{"compound": "monoclinic Co5Rh2", "space_group": "C2/c, No. 15", "method": "r2SCAN meta-GGA", "states at the Fermi level per eV per atom of its element (Co 3d)": 0.83, "states at the Fermi level per eV per atom of its element (Rh 4d)": 0.45}
{"compound": "tetragonal MgRu5Si4", "space_group": "P4/mmm, No. 123", "method": "r2SCAN meta-GGA", "states at the Fermi level per eV per atom of its element (Ru 4d)": 0.50, "states at the Fermi level per eV per atom of its element (Si 3p)": 0.099}
{"compound": "trigonal Y2Au7Al12", "space_group": "P-3, No. 147", "method": "r2SCAN meta-GGA", "states at the Fermi level per eV per atom of its element (Y 4d)": 0.54, "states at the Fermi level per eV per atom of its element (Au 5d)": 0.056, "states at the Fermi level per eV per atom of its element (Al 3p)": 0.26}
{"compound": "Co13Ni3", "space_group": "Amm2", "method": "r2SCAN meta-GGA", "states at the Fermi level per eV per atom of its element (Co 3d)": 0.67, "states at the Fermi level per eV per atom of its element (Ni 3d)": 0.47}
{"compound": "Ba5SrCa2", "space_group": "Pmc21", "method": "r2SCAN meta-GGA", "states at the Fermi level per eV per atom of its element (Ba 5d)": 0.43, "states at the Fermi level per eV per atom of its element (Sr 4d)": 0.27, "states at the Fermi level per eV per atom of its element (Ca 3d)": 0.19}
{"compound": "V2Ni9Ag", "space_group": "P4/mmm", "method": "r2SCAN meta-GGA", "states at the Fermi level per eV per atom of its element (V 3d)": 0.30, "states at the Fermi level per eV per atom of its element (Ni 3d)": 0.35, "states at the Fermi level per eV per atom of its element (Ag 4d)": 0.14}
{"compound": "hexagonal Ti4GeC2S", "space_group": "P-6m2, No. 187", "method": "r2SCAN meta-GGA", "states at the Fermi level per eV per atom of its element (Ti 3d)": 0.66, "states at the Fermi level per eV per atom of its element (Ge 4s)": 0.029, "states at the Fermi level per eV per atom of its element (Ge 4p)": 0.30, "states at the Fermi level per eV per atom of its element (C 2p)": 0.054, "states at the Fermi level per eV per atom of its element (S 3p)": 0.043}
{"compound": "CuAg4Au4", "space_group": "I4/mmm", "method": "r2SCAN meta-GGA", "states at the Fermi level per eV per atom of its element (Cu 3d)": 0.086, "states at the Fermi level per eV per atom of its element (Ag 4d)": 0.049, "states at the Fermi level per eV per atom of its element (Au 5d)": 0.078}